Calculated properties

## PbHgSSe [Pmm2, orthorhombic]
DFT (PBE) results
volume of the conventional unit cell (Z = 1): 113.0 Å³

## PdTe5Se3 [P3m1, trigonal]
r2SCAN+rVV10 results
volume of the conventional unit cell (Z = 1): 244.3 Å³

## La3YAl2O9 [P3m1, trigonal]
r2SCAN meta-GGA results
volume of the conventional unit cell (15 atoms): 203.6 Å³
volume per atom: 13.57 Å³

## C10H10Ag3N3O12S2 [Pc, monoclinic]
r2SCAN+rVV10 results
volume of the conventional unit cell: 842.4 Å³
number of atoms in the cell: 80

## AuGaO2 [P3m1, trigonal]
SevenNet-0 (machine-learned potential) results
volume of the conventional unit cell (Z = 1): 55.78 Å³
volume per atom: 13.95 Å³

## Pt3SSe5 [P31m, trigonal]
PET-OMat-S+D3(BJ) (machine-learned potential) results
volume of the conventional unit cell: 175.9 Å³
number of formula units Z: 1
volume per atom: 19.55 Å³

## CuSe [C2/m, monoclinic]
optB88-vdW results
volume of the conventional unit cell: 150.1 Å³
number of formula units Z: 4

## ordered Cd0.5Hg0.5S [R3m, rhombohedral]
MACE-MPA-0 (machine-learned potential) results
volume of the conventional unit cell (hexagonal axes): 641.6 Å³
number of atoms in the cell: 24
volume per atom: 26.73 Å³

## YRhCuZn [F-43m, cubic]
OFR2 results
volume of the conventional unit cell (16 atoms): 261.2 Å³
volume per atom: 16.33 Å³

## BaPd2Si2 [P4/nmm, tetragonal]
r2SCAN meta-GGA results
volume of the conventional unit cell (10 atoms): 209.4 Å³

## TaHfC2 [C2/m, monoclinic]
PET-MAD-S 1.6 (machine-learned potential) results
volume of the conventional unit cell (Z = 6): 281.3 Å³

## (NO)(ClF2) [Cm, monoclinic]
r2SCAN+rVV10 results
volume of the conventional unit cell: 135.6 Å³
number of atoms in the cell: 10